Simulation summary

Pb3Cd2SeTe4 (R-3m) was studied in PBEsol0, where its unit cell volume (hexagonal axes) equals 888.1 Å³ and its number of formula units Z equals 3.

TaHfCN (R3m) was studied in SevenNet-0 (machine-learned potential), where its unit cell volume (hexagonal axes) equals 138.7 Å³ and its number of atoms in the cell equals 12.

Ca2Hf2Si2C (I4/mmm) was studied in r2SCAN, where its unit cell volume (14 atoms) equals 297.4 Å³ and its volume per atom equals 21.24 Å³.

SrCa2C3S (P2_1) was studied in BEEF-vdW, where its unit cell volume (14 atoms) equals 260.8 Å³.

Within r2SCAN, CaF2-type nickel disilicide is found to have a unit cell volume (12 atoms) of 156.0 Å³ and a volume per atom of 13.00 Å³.

Cs2AgTeCl (P6_3/mmc) was studied in r2SCAN, where its unit cell volume (Z = 2) equals 397.2 Å³.

Within PBE, KAs4O6Br (P6/mmm) is found to have a unit cell volume (Z = 1) of 230.3 Å³.

CsNaLi4Bi2 (P3m1) was studied in HSE06, where its unit cell volume equals 249.5 Å³ and its number of formula units Z equals 1.

Within rVV10+U, Rb2UO4 (I4/mmm) is found to have a unit cell volume of 270.3 Å³ and a number of formula units Z of 2.

Mo2Ru2CoIrSi6 (Fmm2) was studied in HSE06, where its unit cell volume (Z = 4) equals 717.2 Å³.

Within PBEsol, TiWInC (P-6m2) is found to have a unit cell volume (Z = 2) of 114.6 Å³.

Pb3SnO (Pm-3m) was studied in r2SCAN, where its unit cell volume equals 128.5 Å³, its number of formula units Z equals 1 and its volume per atom equals 25.70 Å³.

ScC2 (P6/mmm) was studied in r2SCAN+D3(BJ), where its unit cell volume (Z = 1) equals 24.73 Å³.

Within r2SCAN+rVV10, silver oxalate (AgCO2) (P2_1/c) is found to have a unit cell volume (16 atoms) of 186.1 Å³.

Ti4C2AsP (P-6m2) was studied in PBEsol, where its unit cell volume (8 atoms) equals 100.5 Å³ and its volume per atom equals 12.56 Å³.

Within SevenNet-0 (machine-learned potential), SiGe (Cm) is found to have a unit cell volume (24 atoms) of 524.5 Å³.